First-principles data

Q: What does r²SCAN+rVV10 with HSE06 band edges give for an indium vacancy defect in In2 P2 Sr1 (P63/mmc) (in the growth that favours it most)?
A: The charge-state -3 formation energy (EF at the VB maximum) is 3.23 eV.

Q: What does r²SCAN with HSE06 band edges give for a substitutional fluorine impurity at the oxygen site in Ga1 O4 V1 (Cmcm) (site 8f at 0 0.24 0.03, in the growth that favours it most) (remark: further charges may be stable)?
A: The charge-state +1 formation energy (EF at the VB maximum) is -2.03 eV and the charge-state 0 formation energy (EF at the VB maximum) is 0.98 eV.

Task: estimate the r²SCAN with HSE06 band edges result for F on O's site in BaSr2O3 (P-3m1) (site 2d at 1/3 2/3 0.82, in the growth that favours it most) (remark: further charges may be stable).
Answer: charge-state +1 formation energy (EF at the VB maximum) -3.30 eV and charge-state 0 formation energy (EF at the VB maximum) 0.85 eV

Task: estimate the r²SCAN with HSE06 band edges result for a substitutional magnesium impurity at the lanthanum site in tetragonal LaOF (in the growth that favours it most) (remark: further charges may be stable).
Answer: charge-state 0 formation energy (EF at the VB maximum) 2.65 eV and charge-state -1 formation energy (EF at the VB maximum) 3.92 eV